First-principles data

## ScAsTe3 (R3m), temperature: 300
r2SCAN+rVV10 results
lattice thermal conductivity along the most conductive direction at 300 K (BTE, r2SCAN): 2.84 W/m-K
isotope-pure κ_ph at T = 300 K, averaged over directions (BTE, r2SCAN): 2.24 W/m-K
proportion of heat-carrying phonon scattering due to four-phonon interactions in an r2SCAN BTE calculation at 300 K: 10.7 %
phonon MFP at 50% of cumulative κ_L at 300 K from the Boltzmann transport equation with r2SCAN: 15.3 nm
κ_L along a at 300 K (BTE, r2SCAN): 2.84 W/m-K
lattice thermal conductivity along the b axis at 300 K (BTE, r2SCAN): 2.84 W/m-K

## BaGeSi (Pnma), temperature: 300
r2SCAN results
lattice thermal conductivity along the most conductive direction at 300 K (BTE, r2SCAN): 1.20 W/m-K
isotope-pure κ_ph at T = 300 K, averaged over directions (BTE, r2SCAN): 1.12 W/m-K
proportion of heat-carrying phonon scattering due to four-phonon interactions in an r2SCAN BTE calculation at 300 K: 9.4 %
phonon MFP at 50% of cumulative κ_L at 300 K from the Boltzmann transport equation with r2SCAN: 21.4 nm
κ_L along a at 300 K (BTE, r2SCAN): 1.02 W/m-K
lattice thermal conductivity along the b axis at 300 K (BTE, r2SCAN): 1.20 W/m-K

## BeSiAsP (Pmm2), temperature: 300
r2SCAN results
lattice thermal conductivity along the most conductive direction at 300 K (BTE, r2SCAN): 148.60 W/m-K
isotope-pure κ_ph at T = 300 K, averaged over directions (BTE, r2SCAN): 123.94 W/m-K
proportion of heat-carrying phonon scattering due to four-phonon interactions in an r2SCAN BTE calculation at 300 K: 6.8 %
phonon MFP at 50% of cumulative κ_L at 300 K from the Boltzmann transport equation with r2SCAN: 524.1 nm
κ_L along a at 300 K (BTE, r2SCAN): 131.00 W/m-K
lattice thermal conductivity along the b axis at 300 K (BTE, r2SCAN): 148.60 W/m-K

## Ga2GeSe (I-42d)
r2SCAN results
lattice thermal conductivity along the most conductive direction at 300 K (BTE, r2SCAN): 9.93 W/m-K

## PbSc2Te4 (Pnma), temperature: 300
r2SCAN results
lattice thermal conductivity along the most conductive direction at 300 K (BTE, r2SCAN): 0.72 W/m-K
isotope-pure κ_ph at T = 300 K, averaged over directions (BTE, r2SCAN): 0.48 W/m-K
proportion of heat-carrying phonon scattering due to four-phonon interactions in an r2SCAN BTE calculation at 300 K: 21.5 %
phonon MFP at 50% of cumulative κ_L at 300 K from the Boltzmann transport equation with r2SCAN: 2.1 nm
κ_L along a at 300 K (BTE, r2SCAN): 0.38 W/m-K
lattice thermal conductivity along the b axis at 300 K (BTE, r2SCAN): 0.72 W/m-K

## MgAlCH (R-3m), temperature: 300
r2SCAN results
lattice thermal conductivity along the most conductive direction at 300 K (BTE, r2SCAN): 9.63 W/m-K
isotope-pure κ_ph at T = 300 K, averaged over directions (BTE, r2SCAN): 8.97 W/m-K
proportion of heat-carrying phonon scattering due to four-phonon interactions in an r2SCAN BTE calculation at 300 K: 10.2 %
phonon MFP at 50% of cumulative κ_L at 300 K from the Boltzmann transport equation with r2SCAN: 12.8 nm
κ_L along a at 300 K (BTE, r2SCAN): 9.63 W/m-K
lattice thermal conductivity along the b axis at 300 K (BTE, r2SCAN): 9.63 W/m-K

## Cs2PbSi (I4_1/a), temperature: 300
r2SCAN results
lattice thermal conductivity along the most conductive direction at 300 K (BTE, r2SCAN): 0.23 W/m-K
isotope-pure κ_ph at T = 300 K, averaged over directions (BTE, r2SCAN): 0.22 W/m-K
proportion of heat-carrying phonon scattering due to four-phonon interactions in an r2SCAN BTE calculation at 300 K: 8.8 %
phonon MFP at 50% of cumulative κ_L at 300 K from the Boltzmann transport equation with r2SCAN: 17.4 nm
κ_L along a at 300 K (BTE, r2SCAN): 0.23 W/m-K
lattice thermal conductivity along the b axis at 300 K (BTE, r2SCAN): 0.23 W/m-K

## beta-lead tellurite, temperature: 300
r2SCAN results
lattice thermal conductivity along the most conductive direction at 300 K (BTE, r2SCAN): 0.81 W/m-K
isotope-pure κ_ph at T = 300 K, averaged over directions (BTE, r2SCAN): 0.77 W/m-K
proportion of heat-carrying phonon scattering due to four-phonon interactions in an r2SCAN BTE calculation at 300 K: 15.7 %
phonon MFP at 50% of cumulative κ_L at 300 K from the Boltzmann transport equation with r2SCAN: 8.0 nm
κ_L along a at 300 K (BTE, r2SCAN): 0.81 W/m-K
lattice thermal conductivity along the b axis at 300 K (BTE, r2SCAN): 0.81 W/m-K